DFT results

1. cubic Ge$_{6}$N$_{6}$NiZn (space group Fm$\bar{3}$m): PET-OMat-S (machine-learned potential) bulk modulus 29 GPa
2. monoclinic CoCuO$_{6}$Te (space group Pc): r²SCAN+U bulk modulus 200 GPa